SOGGA11 gives AlGaNP in P3m1, No. 156 a frequency of the lowest Γ-point optical mode (negative values denote imaginary frequencies) of 46.30 cm^-1.